DFT results

Q: What does PET-OMat-S (machine-learned potential) give for InRuNbSc in #99?
A: The volume of the conventional unit cell is 76.16 Å³, the number of atoms in the cell is 4 and the volume per atom is 19.04 Å³.

Q: What does HSE06 give for Ta2WMn in Pmma?
A: The volume of the conventional unit cell (Z = 2) is 124.4 Å³ and the volume per atom is 15.54 Å³.

Q: What does PBE give for delafossite CuNdO2?
A: The volume of the conventional unit cell (hexagonal axes) is 206.5 Å³ and the number of atoms in the cell is 12.

Q: What does r²SCAN give for LaCu4Zn in Cmmm?
A: The volume of the conventional unit cell is 192.2 Å³ and the number of atoms in the cell is 12.

Q: What does MACE-MPA-0 (machine-learned potential) give for Ni4PtMn2Fe in #99?
A: The volume of the conventional unit cell is 96.45 Å³ and the number of formula units Z is 1.

Task: estimate the PBEsol result for Co2Pd2Ni5 in C2/m.
Answer: volume of the conventional unit cell 205.7 Å³ and number of atoms in the cell 18

Q: What does PBEsol give for SnGe4Se2Te3 in #160?
A: The volume of the conventional unit cell (hexagonal axes) is 755.2 Å³ and the number of atoms in the cell is 30.

Q: What does r²SCAN+rVV10 give for AgFr2Br5 in #107?
A: The volume of the conventional unit cell is 610.2 Å³ and the number of atoms in the cell is 16.

Q: What does MACE-MPA-0 (machine-learned potential) give for Mg8CaSr3 in #156?
A: The volume of the conventional unit cell (12 atoms) is 367.9 Å³.

Q: What does r²SCAN give for Cu3Au-type PbPd3?
A: The volume of the conventional unit cell (Z = 1) is 67.48 Å³.

Task: estimate the r²SCAN result for SnBiCl5 in #2.
Answer: volume of the conventional unit cell (Z = 2) 386.4 Å³

Task: estimate the r²SCAN result for AlEu2SiO6 in #225.
Answer: volume of the conventional unit cell (Z = 4) 404.0 Å³